| compound | space group | system | functional | remark | result | experimental value |
|---|---|---|---|---|---|---|
| rhombohedral hafnium tin sulfide (HfSnS2) | R-3m | - | r2SCAN | - | bulk modulus 55 GPa | - |
| trigonal potassium calcium praseodymium bromide (KCaPrBr6) | P-31c | - | r2SCAN+rVV10 | - | volume 36.7 Å³ per atom | - |
| tetragonal lanthanum magnesium palladium antimonide (La2MgPd4Sb3) | P-4m2 | - | r2SCAN | - | electrons per atom (filled shells, La 5d) 2.2; band centre from the Fermi level (filled shells, La 5d) -2.30 eV; electrons per atom (filled shells, La 4f) 0.2; band centre from the Fermi level (filled shells, La 4f) -1.81 eV; electrons per atom (filled shells, Pd 4d) 9.4; band centre from the Fermi level (filled shells, Pd 4d) -3.37 eV | - |
| trigonal zinc indium sulfide (Zn3In2S6) | P3m1 | - | r2SCAN+rVV10 shifted to the HSE06 gap | - | calculated onset above band gap 0.06 eV; onset of direct absorption at 10 per μm 2.00 eV; direct absorption at 589 nm 9.1 per μm; efficiency of an ideal solar cell 0.5 μm thick by direct absorption 20.3 % | - |
| Ag6SnBi | Pmm2 | - | r2SCAN | - | volume 19.7 Å³ per atom | - |
| Gd3InO6 | R-3 | - | r2SCAN | - | rms displacement along one axis at 0 K (Gd) 0.030 Å; rms displacement along one axis at 0 K (In) 0.032 Å; rms displacement along one axis at 0 K (O) 0.056 Å | - |
| tetragonal intermetallic Pd3Ni | I4/mmm | - | PBEsol+DMFT | - | largest lasting moment of a d shell in the paramagnet 0.802 μB; largest instantaneous moment of a d shell 1.056 μB | - |
| tetragonal BeZnSi2As4 | I-4 | hole-type charge carriers | r2SCAN + spin-orbit coupling | - | highest power factor over relaxation time (300 K) 9.9 ×10¹⁰ W/(m K² s); highest power factor over relaxation time (600 K) 36 ×10¹⁰ W/(m K² s); highest power factor over relaxation time (900 K) 71 ×10¹⁰ W/(m K² s) | - |
| monoclinic hafnium zirconium antimonide (HfZrSb) | C2/c | - | r2SCAN | - | formation energy -0.63 eV per atom | - |
| monoclinic tantalum tungsten vanadium phosphide (TaW2VP4) | C2 | - | PBEsol | - | lowest optical phonon at the zone centre (negative if imaginary) 127.6 cm⁻¹; electron-phonon coupling constant λ 0.257; electrons' mean free path at 300 K 8.662 nm | - |
| monoclinic indium gallium zinc oxide (InGaZnO4) | P2/m | complex of the gallium vacancy and an aluminum substitutional on gallium, ordered alloy | HSE06 | Al_Ga–v_Ga can rearrange into a lower defect; v_Ga can rearrange into a lower defect | binding energy (positive if they attract) (Fermi level at the conduction band's bottom) 0.05 eV | - |
| orthorhombic cesium iron uranium selenide (CsFeUSe3) | Cmcm | - | r2SCAN+rVV10 | - | site moments (Fe) 3.06 μB; site moments (U) -2.18 μB | - |
| orthorhombic K2TlBO3 | Pmmn | - | r2SCAN | - | nearest neighbours (B–O) 1.37 Å; nearest neighbours (K–O) 2.56 Å; nearest neighbours (Tl–O) 2.58 Å | - |
| A15 V3Au | Pm-3n | +2% strain along [110], no Poisson relaxation | BLYP | - | density of states within about 0.2 eV of the Fermi level 1.806 states/eV per atom | - |
| Zn2SiO4 phase II | - | - | PBEsol | - | density 4.67 g/cm³; energy above competing phases 15 meV/atom | Zn2SiO4 (willemite, R-3): density 4 g/cm³ (specific gravity of mineral) |
| Ca3In2Sn4 | C2/m | - | r2SCAN | - | mean interband ε2 from 800 to 2500 nm 24 | - |
| monoclinic Cr2O(PO4) | C2/c | - | r2SCAN+U | - | bulk modulus 162 GPa | - |
| tetragonal intermetallic Zr3Pd2In | P4/mmm | - | r2SCAN | - | formation energy -0.53 eV per atom | - |
| orthorhombic cesium gold antimonide (Cs2AuSb) | Cmcm | - | LDA | - | calculated widest gap near the Fermi level 0.961 eV; calculated gap between filled and empty levels 0.961 eV | - |
| Na4In3GaS8 | R-3m | - | r2SCAN + spin-orbit coupling | - | valence spin splitting 0.00 meV; valence spin splitting coefficient α 0.00 eV Å; conduction spin splitting 0.00 meV; conduction spin splitting coefficient α 0.00 eV Å | - |
| orthorhombic intermetallic La2Zn2Al | Cmmm | - | r2SCAN | - | permittivity at 633 nm (ε1) -3.6; permittivity at 633 nm (ε2) 20 | - |
| orthorhombic magnesium ruthenium boride (MgRuB2) | Pnma | - | r2SCAN | - | absorption of a small sphere in water (400 to 700 nm) 16 μm²/μm³; absorption of a small sphere in water (700 to 1350 nm) 4.9 μm²/μm³ | - |
| monoclinic lithium manganese hafnium oxide (Li4MnHfO6) | C2 | - | HSE06 | - | calculated band gap 4.02 eV | - |
| LiSm2OsO6 | P21/c | - | r2SCAN | - | sizes of spin moments without 4f moments (with spin-orbit coupling, Os) 1.31 μB | - |